Calculated properties

At the DFT-r2SCAN level, hexagonal FeIrGa [P-62m, no. 189] shows a formation energy of -0.28 eV/atom. At the DFT-r2SCAN level, orthorhombic AuGa [Pnma, no. 62] shows a formation energy of -0.22 eV/atom. At the r²SCAN+rVV10 level, LaSe2Br2 [P-1] shows a formation energy of -1.54 eV/atom. According to DFT (LDA), cubic Ba2PSbO6 [Fm-3m, no. 225] has a formation energy of -2.57 eV/atom. According to DFT-r2SCAN, Y2SnGe2 [Cmmm] has a formation energy of -0.72 eV/atom. According to r²SCAN+rVV10, Ba3AlP3 [P21/c] has a formation energy of -1.25 eV/atom. At the DFT (LDA) level, Sn4SeS5Te2 [P1] (remark: doubtful: it includes the strain energy of another functional's geometry) shows a formation energy of -0.35 eV/atom. At the DFT-r2SCAN level, HfFeZn2 [R3m] shows a formation energy of -0.12 eV/atom. According to DFT-r2SCAN, monoclinic Be2B2O5 [P21, no. 4] has a formation energy of -2.73 eV/atom. When CeC2 (I4/mmm) is measured, the formation enthalpy is -97.1 kJ/mol, or -0.335 eV/atom (tetragonal, 298 K). At the r²SCAN-L level, tetragonal CeC2 [I4/mmm, no. 139] shows a formation energy of -0.36 eV/atom. At the DFT-PBEsol level, rhombohedral Na5Ga2 [R-3m, no. 166] shows a formation energy of 0.01 eV/atom. At the DFT-r2SCAN level, hexagonal HfNi6Si4 [P-6m2, no. 187] shows a formation energy of -0.64 eV/atom.